DFT results

formula, symmetry, method, result
Fe-cordierite (Fe2Al4Si5O18), -, r2SCAN+U, T_MFA 2.4 K; Curie–Weiss temperature -2.6 K; magnon energy bandwidth 0.32 meV; maximum magnon velocity 0.22 km s⁻¹; smallest spin wave velocity 0.02 km s⁻¹
Ti2PdPt, P4/mmm, r²SCAN, T_MFA 332 K; magnon energy bandwidth 609 meV
Sc6ZnSn2, P-62m, r²SCAN, T_MFA 659 K; Curie–Weiss temperature 659 K; magnon energy bandwidth 659 meV
SrFeF5, P21/c, r2SCAN+U, T_MFA 141 K; Curie–Weiss temperature -144 K
CoIn2SnO6, R3, r2SCAN+U, T_MFA 2.9 K; Curie–Weiss temperature -7.5 K; magnon energy bandwidth 0.87 meV; maximum magnon velocity 0.53 km s⁻¹